{"compound": "TaI2Cl3", "space_group": "P-1", "method": "r²SCAN+rVV10", "unit cell volume (12 atoms) [Å³]": 387.6, "volume per atom [Å³]": 32.30}
{"compound": "Ni2OsO4", "space_group": "I41/amd", "method": "r²SCAN+U", "cell volume [Å³]": 287.6, "number of formula units Z": 4, "volume per atom [Å³]": 10.27}
{"compound": "BiAsS2I2", "space_group": "Pmc21", "method": "PET-OMat-S+D3(BJ) (machine-learned potential)", "volume of the unit cell [Å³]": 341.6, "number of atoms in the cell": 12}
{"compound": "Sr₂RhZn₂", "space_group": "C2/m", "method": "r2SCAN", "volume of the conventional unit cell [Å³]": 511.8, "number of formula units Z": 4, "volume per atom [Å³]": 25.59}
{"compound": "NaSiBS₄", "space_group": "I4̄", "method": "r2SCAN", "conventional cell volume (14 atoms) [Å³]": 270.6}
{"compound": "NiRhSn4", "space_group": "I422", "method": "r2SCAN", "unit-cell volume (12 atoms) [Å³]": 230.3}
{"compound": "Rb₂Mg₂SbBi", "space_group": "P4mm", "method": "PBEsol", "unit cell volume [Å³]": 205.0, "number of formula units Z": 1}
{"compound": "Ni₃Te₂", "space_group": "P2₁/m", "method": "r2SCAN", "volume of the unit cell [Å³]": 173.3, "number of atoms in the cell": 10}